{"formula": "Li2CrMn2O7", "sg": "P-1", "xc": "PBE+U", "unit cell volume [Å³]": 249.8, "number of atoms in the cell": 24, "volume per atom [Å³]": 10.41}
{"formula": "Hg6MgS2Se5", "sg": "R3m", "xc": "PBEsol", "unit cell volume (hexagonal axes, 42 atoms) [Å³]": 1152}
{"formula": "KNa2MnBr6", "sg": "P1", "xc": "r2SCAN+U+rVV10", "unit cell volume [Å³]": 299.8, "number of atoms in the cell": 10, "volume per atom [Å³]": 29.98}
{"formula": "WC-type zirconium monosulfide", "sg": "P-6m2, No. 187", "xc": "PET-MAD-S 1.6 (machine-learned potential)", "unit cell volume [Å³]": 36.22, "number of atoms in the cell": 2}
{"formula": "PbSb2P2I2", "sg": "R3m", "xc": "PBE", "unit cell volume (hexagonal axes) [Å³]": 614.2, "number of formula units Z": 3}
{"formula": "rock-salt CdTe", "sg": "Fm-3m", "xc": "LDA", "unit cell volume (8 atoms) [Å³]": 210.1, "volume per atom [Å³]": 26.26}
{"formula": "CsCrF3", "sg": "P3121, No. 152", "xc": "r2SCAN+U", "unit cell volume [Å³]": 248.2, "number of atoms in the cell": 15}
{"formula": "BaCdPF", "sg": "P4/nmm", "xc": "PBE", "unit cell volume (8 atoms) [Å³]": 183.1}
{"formula": "Hf3WO8", "sg": "P-4m2", "xc": "r²SCAN", "unit cell volume [Å³]": 128.1, "number of atoms in the cell": 12, "volume per atom [Å³]": 10.68}
{"formula": "Y2C", "sg": "R-3m", "xc": "PET-OMat-S (machine-learned potential)", "unit cell volume (hexagonal axes, 9 atoms) [Å³]": 206.3}
{"formula": "TaNi", "sg": "P4/nmm, No. 129", "xc": "HISS", "unit cell volume [Å³]": 56.38, "number of atoms in the cell": 4}
{"formula": "Sn2GeSi3N8", "sg": "Cc, No. 9", "xc": "HSE06", "unit cell volume (56 atoms) [Å³]": 705.8, "volume per atom [Å³]": 12.60}
{"formula": "Mg2Zn3HgO6", "sg": "C2, No. 5", "xc": "BEEF-vdW", "unit cell volume (Z = 2) [Å³]": 265.8}
{"formula": "Cd8S4Te3Se", "sg": "P3m1", "xc": "Stillinger-Weber (force field)", "unit cell volume [Å³]": 453.9, "number of atoms in the cell": 16}
{"formula": "LuCoGe3", "sg": "Cmmm", "xc": "r²SCAN", "unit cell volume [Å³]": 346.0, "number of formula units Z": 4}
{"formula": "Hf2MoAl3", "sg": "P63/mmc, No. 194", "xc": "r²SCAN", "unit cell volume (Z = 2) [Å³]": 210.0}